With PBEsol, we obtain for Sc₆RuGa₂ (P6̄2m) a cell volume V (Z = 1) of 180.5 Å³.

Calculations on Rb₂PtH₆ (Fm3̄m) with PET-MAD-S 1.6 (machine-learned potential) yield a volume of the conventional unit cell (36 atoms) of 612.6 Å³.